Calculated properties

At the r2SCAN+rVV10 level, triclinic BPTeSe<sub>3</sub> in No. 2 shows a unit cell volume of 1260 Å³ and a number of formula units Z of 8.
At the r2SCAN meta-GGA level, WPt4 in I4/m shows a cell volume (Z = 2) of 152.7 Å³.
At the r2SCAN+rVV10 level, monoclinic KAgY<sub>2</sub>Br<sub>8</sub> in No. 10 shows a unit cell volume (Z = 1) of 392.2 Å³ and a volume per atom of 32.68 Å³.
According to DFT (PBEsol), tetragonal Y<sub>5</sub>CuIn<sub>4</sub> in No. 123 has a cell volume V (10 atoms) of 243.9 Å³ and a volume per atom of 24.39 Å³.
At the PET-MAD-S 1.6 (machine-learned potential) level, tetragonal TiNb<sub>2</sub>Mo<sub>3</sub> in No. 123 shows a unit-cell volume of 99.56 Å³ and a number of formula units Z of 1.
At the MACE-MPA-0+D3(BJ) (machine-learned potential) level, ZrPbO4 in I41md shows a volume of the unit cell of 332.4 Å³ and a number of atoms in the cell of 24.
According to r2SCAN+rVV10, hexagonal Cr<sub>2</sub>N has a volume of the unit cell of 84.71 Å³, a number of formula units Z of 3 and a volume per atom of 9.412 Å³.
At the DFT (PBEsol) level, tetragonal MgCdSe<sub>2</sub> in No. 123 shows a unit cell volume of 85.91 Å³ and a number of atoms in the cell of 4.
At the r2SCAN+D4 level, monoclinic TaNbNF<sub>7</sub> in No. 4 shows a unit-cell volume (Z = 2) of 351.0 Å³.
According to DFT (PBEsol), CaPbTi2O6 in P4/mmm has a volume of the conventional unit cell (10 atoms) of 117.4 Å³.
At the SevenNet-l3i5 (machine-learned potential) level, monoclinic CaV<sub>2</sub>O<sub>6</sub> in No. 12 shows a volume of the unit cell (18 atoms) of 280.1 Å³.
According to HSE06 hybrid DFT, tetragonal B<sub>2</sub>AsP in No. 115 has a cell volume (Z = 1) of 50.16 Å³ and a volume per atom of 12.54 Å³.
According to DFT (PBEsol), hexagonal Hf<sub>2</sub>Al<sub>3</sub>C<sub>4</sub> in No. 194 has a unit-cell volume of 209.2 Å³ and a number of atoms in the cell of 18.
According to r2SCAN meta-GGA, cubic Li<sub>4</sub>Cu<sub>3</sub>AlP<sub>4</sub> in No. 215 has a unit cell volume (Z = 1) of 172.3 Å³.
At the r2SCAN+rVV10 level, monoclinic GaAlSe<sub>3</sub> in No. 9 shows a conventional cell volume (20 atoms) of 493.0 Å³.
According to DFT (PBEsol), rhombohedral Ga<sub>3</sub>Al<sub>2</sub>Sb<sub>5</sub> in No. 160 has a unit cell volume (hexagonal axes, 30 atoms) of 863.8 Å³ and a volume per atom of 28.79 Å³.
At the SCAN+rVV10 level, tetragonal LaBiO<sub>2</sub>Se in No. 107 shows a conventional cell volume of 192.5 Å³ and a number of atoms in the cell of 10.
At the r2SCAN meta-GGA level, orthorhombic Mn<sub>2</sub>CrTeS<sub>2</sub> in No. 72 shows a volume of the conventional unit cell (24 atoms) of 544.1 Å³ and a volume per atom of 22.67 Å³.
At the DFT (PBEsol) level, tetragonal HfTlAlBi<sub>2</sub> in No. 115 shows a unit cell volume (Z = 1) of 154.4 Å³ and a volume per atom of 30.87 Å³.
According to r2SCAN meta-GGA, BaSnS3 in Cmcm has a unit cell volume (Z = 4) of 496.5 Å³.
At the DFT-LDA level, hexagonal LaGeAl in No. 187 shows a volume of the unit cell of 66.95 Å³ and a number of formula units Z of 1.
According to r2SCAN meta-GGA, tetragonal V<sub>2</sub>H in No. 134 has a unit-cell volume (6 atoms) of 58.32 Å³.
At the r2SCAN+rVV10 level, orthorhombic Ho<sub>3</sub>AsS<sub>2</sub> in No. 71 shows a cell volume V (Z = 2) of 257.3 Å³.
At the r2SCAN+rVV10 level, tetragonal Zr<sub>3</sub>TiO<sub>8</sub> in No. 121 shows a volume of the unit cell (24 atoms) of 263.8 Å³ and a volume per atom of 10.99 Å³.
At the HSE06 hybrid DFT level, RhRu5 in Cmmm shows a volume of the unit cell of 159.4 Å³ and a number of atoms in the cell of 12.
At the PET-OMAD-S (machine-learned potential) level, hexagonal Pd<sub>2</sub>Ge shows a unit-cell volume (Z = 3) of 132.2 Å³.
According to r2SCAN meta-GGA, cubic ZrNi<sub>4</sub>Zn in No. 216 has a volume of the unit cell (24 atoms) of 302.4 Å³.
According to r2SCAN+rVV10, trigonal Ti<sub>3</sub>S<sub>4</sub>F in No. 165 has a volume of the conventional unit cell of 813.6 Å³ and a number of atoms in the cell of 48.
According to DFT (PBEsol), orthorhombic TaPtAl<sub>2</sub> in No. 26 has a unit cell volume (8 atoms) of 125.2 Å³.
According to SevenNet-0 (machine-learned potential), scheelite-type YVO<sub>4</sub> in No. 88 has a conventional cell volume (24 atoms) of 293.9 Å³.
According to SOGGA, tetragonal Ir<sub>2</sub>CuZn in No. 99 has a unit cell volume of 52.71 Å³, a number of formula units Z of 1 and a volume per atom of 13.18 Å³.
At the r2SCAN meta-GGA level, triclinic GdBiV<sub>6</sub>O<sub>18</sub> in No. 1 shows a unit cell volume of 393.9 Å³, a number of atoms in the cell of 26 and a volume per atom of 15.15 Å³.